DFT results

| Compound | Symmetry | System | Functional | Result | observed |
|---|---|---|---|---|---|
| Al$_3$Au$_5$ | No. 123 | - | DFT (r2SCAN) | energy above hull 47 meV/atom; cohesive energy 3.79 eV/atom; states at Fermi level 0.23 per eV per atom; unenhanced Sommerfeld coefficient 4.24 mJ/(mol K²); density 13.47 g/cm³; formation energy with spin-orbit coupling -0.329 eV/atom | - |
| La3RuAl3Ge2 | P-62m | - | DFT (r2SCAN) | energy above hull 72 meV/atom; cohesive energy 4.83 eV/atom; states at Fermi level 0.45 per eV per atom; unenhanced Sommerfeld coefficient 9.63 mJ/(mol K²); density 6.08 g/cm³ | - |
| CaCr2O4 | Pnma | - | hybrid HSE06, quasi-harmonic to first order, at constant pressure, with the electrons' part, if any | heat capacity at constant pressure at 300 K by HSE06 130.2 J/(mol K) | CaCr2O4 (phase not stated): heat capacity = 146.65 J/(mol K) (298 K) |
| O$_2$V | No. 130 | - | r2SCAN+U | vibrational entropy (50 K) 1.5 J/(mol K); vibrational entropy (100 K) 8.7 J/(mol K); vibrational entropy (200 K) 28.8 J/(mol K); vibrational entropy (298 K) 48.0 J/(mol K); vibrational entropy (600 K) 91.5 J/(mol K); vibrational entropy (1000 K) 127.5 J/(mol K) | standard entropy = 51.46 J/(mol K) (A (low-temperature), 298 K) |
| AlCo$_3$RuTi$_3$ | No. 20 | - | PBEsol+DMFT | electronic heat capacity coefficient γ 27.984 mJ/(mol K²) | - |
| CoPdSb$_2$ | No. 164 | - | PBEsol+DMFT | electronic heat capacity coefficient γ 7.568 mJ/(mol K²) | - |
| As$_4$LaPd$_4$Sr | No. 65 | - | PBEsol+DMFT | electronic heat capacity coefficient γ 6.97 mJ/(mol K²) | - |
| CaLa$_2$O$_6$Ti | No. 148 | - | DFT-PBEsol | lowest optical phonon at the zone centre (negative if imaginary) 59.04 cm⁻¹; mean linear thermal expansion coefficient at 300 K 2.990 10⁻⁶/K; mean Grüneisen parameter at 300 K 0.429; heat capacity at constant pressure at 300 K 204.5 J/(mol K); entropy at 298.15 K 237.1 J/(mol K) | - |
| Ca$_4$CuRh$_2$Zn | No. 187 | - | r2SCAN+rVV10 | energy above hull 74 meV/atom; cohesive energy 3.56 eV/atom; states at Fermi level 0.66 per eV per atom; unenhanced Sommerfeld coefficient 12.48 mJ/(mol K²); density 3.76 g/cm³ | - |
| half-Heusler PtSnTh | - | - | DFT (r2SCAN) | isochoric heat capacity (50 K) 38.1 J/(mol K); isochoric heat capacity (100 K) 61.5 J/(mol K); isochoric heat capacity (200 K) 71.1 J/(mol K); isochoric heat capacity (298 K) 73.2 J/(mol K); isochoric heat capacity (600 K) 74.4 J/(mol K); isochoric heat capacity (1000 K) 74.7 J/(mol K) | - |
| AsCoSc$_2$ | No. 38 | (010) in-plane biaxial strain of +1.2% | PBEsol+DMFT | electronic heat capacity coefficient γ 6.548 mJ/(mol K²) | - |
| Ti4PtGa | I422 | on the lattice of Zr4PtGa | PBEsol+DMFT | electronic heat capacity coefficient γ 44.502 mJ/(mol K²) | - |